Calculated properties

[PBEsol] PbCd3SeTe3 (space group Pmm2): unit cell volume = 283.1 Å³, number of atoms in the cell = 8
[PBE] lithium aluminum silicide LiAlSi (space group No. 129): unit cell volume (Z = 2) = 106.8 Å³
[HSE06] magnesium zinc selenide Mg3ZnSe4 (space group No. 65): unit cell volume = 319.6 Å³, number of formula units Z = 2
[LDA] W2SSe3 (space group No. 156): unit cell volume (6 atoms) = 113.3 Å³
[r²SCAN+rVV10] calcium tin antimonide CaSn2Sb2 (space group No. 166): unit cell volume (hexagonal axes) = 455.9 Å³, number of formula units Z = 3
[PBEsol] cesium barium niobium sulfide CsBaNb2S6 (space group No. 8): unit cell volume (Z = 4) = 962.4 Å³
[PET-MAD-S 1.6 (machine-learned potential)] barium zirconium tin oxide Ba2ZrSnO6 (space group No. 123): unit cell volume = 144.9 Å³, number of formula units Z = 1, volume per atom = 14.49 Å³
[PBEsol] Ba-Sr-Zn-Au compound Ba3SrZnAu (space group No. 25): unit cell volume (Z = 1) = 237.8 Å³